DFT results

| crystal | symmetry | theory | calculated excess of the optical onset over the energy gap [eV] | photon energy at which the direct absorption coefficient reaches 10 μm⁻¹ [eV] | 589 nm absorption coefficient due to k-conserving transitions [per μm] | η$_{max}$ of an ideal 0.5 μm thick solar cell (direct transitions only) [%] |
|---|---|---|---|---|---|---|
| (C$_{4}$N$_{2}$S$_{6}$F$_{4}$)(AsF$_{6}$)$_{2}$ | P$\bar{1}$ | r2SCAN+rVV10 shifted to the HSE06 gap | 0.00 | 1.25 | 0.00 | 15.7 |
| K$_{3}$LiNp$_{2}$Se$_{6}$ | C2/m | r2SCAN+rVV10 shifted to the HSE06 gap | 0.05 | 2.97 | 0.00 | 15.2 |
| InSbSe3 | Cmc21 | r2SCAN+rVV10 shifted to the HSE06 gap | 0.77 | 1.76 | 24 | 11.0 |
| Ca$_{2}$AsCl | C2/c | r2SCAN+rVV10 shifted to the HSE06 gap | 0.27 | 2.69 | 0.00 | 14.1 |
| Ti$_{2}$OF$_{5}$ | P3$_{2}$21 | r2SCAN+U shifted to the HSE06 gap | 0.28 | 1.72 | 44 | 23.3 |
| CmHPo | P-6m2 | r2SCAN shifted to the HSE06 gap | 0.27 | 2.56 | 0.00 | 13.4 |
| Rb$_{4}$CeNp$_{3}$S$_{8}$ | R$\bar{3}$m | r2SCAN+rVV10 shifted to the HSE06 gap | 0.17 | 2.17 | 8.3 | 26.2 |
| SrCuSbSe$_{3}$ | P2$_{1}$/m | r2SCAN+rVV10 shifted to the HSE06 gap | 0.49 | 2.54 | 1.7 | 19.1 |